{"compound": "RuAl2", "space_group": "I4/mmm", "method": "SCAN", "cell volume V (6 atoms) [Å³]": 81.29, "volume per atom [Å³]": 13.55}
{"compound": "Pb2CdSTe2", "space_group": "P-3m1", "method": "r²SCAN", "cell volume V (6 atoms) [Å³]": 178.2}
{"compound": "Zn2NiO4", "space_group": "P4122", "method": "r2SCAN+U", "cell volume V [Å³]": 280.3, "number of formula units Z": 4}
{"compound": "Rb2TaNbO6", "space_group": "P4/mmm", "method": "GGA-PBE", "cell volume V [Å³]": 134.8, "number of atoms in the cell": 10}
{"compound": "MnPdNiIn", "space_group": "F-43m", "method": "GGA-PBEsol", "cell volume V (Z = 4) [Å³]": 232.9, "volume per atom [Å³]": 14.55}
{"compound": "monazite EuPO4", "method": "r2SCANh", "cell volume V [Å³]": 282.0, "number of formula units Z": 4, "volume per atom [Å³]": 11.75}
{"compound": "CoSi", "space_group": "P2_1/c", "method": "HSE12s", "cell volume V (8 atoms) [Å³]": 81.76}
{"compound": "K3Ca2SbO6", "space_group": "C2/m", "method": "r2SCAN0", "cell volume V [Å³]": 356.9, "number of atoms in the cell": 24}
{"compound": "KRbZrF6", "space_group": "P-3m1", "method": "vdW-DF", "cell volume V (18 atoms) [Å³]": 325.3}
{"compound": "NaTaWB6", "space_group": "R-3m", "method": "r²SCAN", "cell volume V (hexagonal axes, 54 atoms) [Å³]": 484.4}
{"compound": "BaFe2OSe2", "space_group": "P4/mmm", "method": "r²SCAN", "cell volume V (6 atoms) [Å³]": 118.7}
{"compound": "Sc2Sn2O5", "space_group": "Pcca", "method": "r2SCAN+rVV10", "cell volume V (36 atoms) [Å³]": 532.8, "volume per atom [Å³]": 14.80}
{"compound": "C9H14F5PSe", "space_group": "P-1", "method": "r2SCAN+rVV10", "cell volume V [Å³]": 589.8, "number of formula units Z": 2}
{"compound": "FeCoNi6", "space_group": "Fm-3m", "method": "r²SCAN", "cell volume V [Å³]": 344.3, "number of atoms in the cell": 32}
{"compound": "Hf12Ti35Be", "space_group": "Amm2", "method": "r²SCAN", "cell volume V [Å³]": 1767, "number of formula units Z": 2, "volume per atom [Å³]": 18.41}
{"compound": "InAlP2", "space_group": "P-4m2", "method": "MACE-MPA-0 (machine-learned potential)", "cell volume V [Å³]": 93.95, "number of formula units Z": 1, "volume per atom [Å³]": 23.49}
{"compound": "InBPSb", "space_group": "Pmm2", "method": "SevenNet-l3i5 (machine-learned potential)", "cell volume V [Å³]": 83.54, "number of atoms in the cell": 4, "volume per atom [Å³]": 20.88}
{"compound": "AlIn3SbN3", "space_group": "R3m", "method": "PBE+D3", "cell volume V (hexagonal axes) [Å³]": 443.4, "number of formula units Z": 3}
{"compound": "BaScCu8", "space_group": "P6/mmm", "method": "r²SCAN", "cell volume V (Z = 1) [Å³]": 180.2}
{"compound": "LN-type ZnSnO3", "method": "GGA-PBE", "cell volume V (hexagonal axes) [Å³]": 351.1, "number of atoms in the cell": 30}
{"compound": "CaMg2As2", "space_group": "P-3m1", "method": "LDA", "cell volume V (Z = 1) [Å³]": 112.0}
{"compound": "LiAlSi", "space_group": "F-43m", "method": "MACE-MPA-0+D3(BJ) (machine-learned potential)", "cell volume V (12 atoms) [Å³]": 198.2}
{"compound": "Pt6AsS11", "space_group": "P2/m", "method": "r²SCAN", "cell volume V (Z = 2) [Å³]": 728.3}
{"compound": "SrRu2Ga2", "space_group": "I4/mmm", "method": "GGA-PBEsol", "cell volume V (Z = 2) [Å³]": 185.9}
{"compound": "HoCoO3", "space_group": "Pnma", "method": "GGA-PBE", "cell volume V [Å³]": 207.6, "number of atoms in the cell": 20}
{"compound": "LaBiO2Te", "space_group": "P2_1/m", "method": "SevenNet-0 (machine-learned potential)", "cell volume V [Å³]": 232.6, "number of formula units Z": 2}
{"compound": "Ca2Rh3Sb", "space_group": "R-3m", "method": "r²SCAN", "cell volume V (hexagonal axes, 18 atoms) [Å³]": 342.9}
{"compound": "HfZr3O8", "space_group": "I-42m", "method": "r²SCAN", "cell volume V [Å³]": 269.2, "number of atoms in the cell": 24}
{"compound": "Ru3Cu", "space_group": "P-6m2", "method": "GGA-PBE", "cell volume V [Å³]": 54.32, "number of atoms in the cell": 4}
{"compound": "rock-salt InN", "space_group": "Fm-3m", "method": "GGA-PBE", "cell volume V (Z = 4) [Å³]": 106.5}
{"compound": "KMgAs", "space_group": "P4/nmm", "method": "r2SCAN+rVV10", "cell volume V (6 atoms) [Å³]": 157.5}
{"compound": "ThTi2O6", "space_group": "C2/m", "method": "HSE06", "cell volume V (18 atoms) [Å³]": 230.2}